Simulation summary

| Crystal | Symmetry | Functional | Remark | Alloy formation enthalpy from the P4/mmm parent compounds HfZr2Ru3 and HfZr2Ni3 [meV/atom] |
|---|---|---|---|---|
| Hf2Zr4Ni3Ru3 | I4/mmm | SevenNet-l3i5 (machine-learned potential) | doubtful: the cell and its end members may not have kept one structure | 40.89 |